Computed values

trigonal Be8 Re3 W1 in #156; r2SCAN; λ_dip (reflectance) 440 nm; reflectance at the dip minimum 51 %
tetragonal Ge1 Ir1 La1 P1 in #129; r2SCAN; λ_dip (reflectance) 410 nm; reflectance at the dip minimum 39 %
tetragonal Ge1 In1 Ir1 in #129; r2SCAN; λ_dip (reflectance) 560 nm; reflectance at the dip minimum 44 %
orthorhombic Ni3 Sc2 Ti1 in #71; r2SCAN; λ_dip (reflectance) 520 nm; reflectance at the dip minimum 46 %